{"compound": "YPd2Zn9", "space_group": "I41/amd", "method": "r2SCAN meta-GGA", "volume of the unit cell [Å³]": 744.5, "number of atoms in the cell": 48}
{"compound": "Fe2Ga3", "space_group": "P-3m1", "method": "DFT (PBEsol)", "volume of the unit cell [Å³]": 70.78, "number of formula units Z": 1, "volume per atom [Å³]": 14.16}
{"compound": "Bi2Cu2O7", "space_group": "C2/m", "method": "r2SCAN meta-GGA", "volume of the unit cell (22 atoms) [Å³]": 321.6}
{"compound": "Tl6Cr2O7", "space_group": "P-6", "method": "r2SCAN meta-GGA", "volume of the unit cell (15 atoms) [Å³]": 305.4}
{"compound": "AgIn4", "space_group": "Ccce", "method": "MACE-MPA-0 (machine-learned potential)", "volume of the unit cell (Z = 4) [Å³]": 517.1}
{"compound": "AgCu2P7Sn", "space_group": "P-1", "method": "HSE06 hybrid DFT", "volume of the unit cell [Å³]": 409.4, "number of atoms in the cell": 22}
{"compound": "COTa2", "space_group": "P4/mmm", "method": "r2SCAN meta-GGA", "volume of the unit cell [Å³]": 44.28, "number of atoms in the cell": 4}
{"compound": "Co3Pd5", "space_group": "Pmm2", "method": "r2SCAN meta-GGA", "volume of the unit cell [Å³]": 108.9, "number of atoms in the cell": 8}
{"compound": "Au2Cu", "space_group": "C2/m", "method": "BEEF-vdW", "volume of the unit cell [Å³]": 99.39, "number of atoms in the cell": 6}
{"compound": "Au3Ba2Cs", "space_group": "Cmcm", "method": "r2SCAN meta-GGA", "volume of the unit cell (24 atoms) [Å³]": 857.5, "volume per atom [Å³]": 35.73}
{"compound": "GeN4O2SnTi8", "space_group": "Imm2", "method": "HSEsol", "volume of the unit cell [Å³]": 359.3, "number of formula units Z": 2}
{"compound": "tantalum arsenide", "space_group": "I4_1md", "method": "DFT (PBEsol)", "volume of the unit cell (8 atoms) [Å³]": 136.8, "volume per atom [Å³]": 17.10}
{"compound": "FrO3Pd2", "space_group": "R-3m", "method": "r2SCAN meta-GGA", "volume of the unit cell (hexagonal axes) [Å³]": 695.9, "number of formula units Z": 6}
{"compound": "hexagonal perovskite Ba3MgO9Sb2", "method": "r2SCAN meta-GGA", "volume of the unit cell [Å³]": 429.9, "number of atoms in the cell": 30, "volume per atom [Å³]": 14.33}
{"compound": "GeTeW4", "space_group": "Pmma", "method": "DFT (PBE)", "volume of the unit cell [Å³]": 230.3, "number of formula units Z": 2, "volume per atom [Å³]": 19.19}
{"compound": "La4Ni3Pt", "space_group": "Pmm2", "method": "r2SCAN meta-GGA", "volume of the unit cell (Z = 1) [Å³]": 187.4}
{"compound": "HfInPd2", "space_group": "Cmmm", "method": "r2SCAN+SOC", "volume of the unit cell [Å³]": 144.7, "number of atoms in the cell": 8, "volume per atom [Å³]": 18.08}
{"compound": "molybdenum", "space_group": "I4/mmm", "method": "PET-OMat-S (machine-learned potential)", "volume of the unit cell [Å³]": 32.30, "number of atoms in the cell": 2}
{"compound": "Al5AsB3Sb7", "space_group": "R3m", "method": "DFT (PBEsol)", "volume of the unit cell (hexagonal axes, 48 atoms) [Å³]": 1160}
{"compound": "RhCo2Ni2Al5", "space_group": "P4/mmm", "method": "r2SCAN meta-GGA", "volume of the unit cell [Å³]": 118.7, "number of formula units Z": 1}
{"compound": "Rb2HgGeO4", "space_group": "I-4", "method": "r2SCAN meta-GGA", "volume of the unit cell (Z = 2) [Å³]": 288.6, "volume per atom [Å³]": 18.04}
{"compound": "natisite-type lithium titanium silicate", "method": "r2SCAN meta-GGA", "volume of the unit cell [Å³]": 181.4, "number of formula units Z": 2}
{"compound": "Tl2Se5", "space_group": "C2/m", "method": "HSE06 hybrid DFT", "volume of the unit cell (14 atoms) [Å³]": 406.0}
{"compound": "Ca15CuS16", "space_group": "I4/mmm", "method": "r2SCAN meta-GGA", "volume of the unit cell [Å³]": 1452, "number of formula units Z": 2}